Calculated properties

We ran hybrid DFT (HSE06) on orthorhombic MgSi2O5 [Pmmn] and found that its volume of the unit cell (16 atoms) is 143.5 Å³.
We ran DFT (r2SCAN) on TiTaN3 [R-3] and found that its unit-cell volume (hexagonal axes) is 330.6 Å³ and its number of atoms in the cell is 30.
We ran DFT-PBEsol on orthorhombic WRh3 [Pmmn] and found that its unit cell volume is 111.1 Å³, its number of formula units Z is 2 and its volume per atom is 13.89 Å³.
We ran PET-OMat-S (machine-learned potential) on monoclinic CsVBr6 [C2/m] and found that its volume of the unit cell (16 atoms) is 619.8 Å³.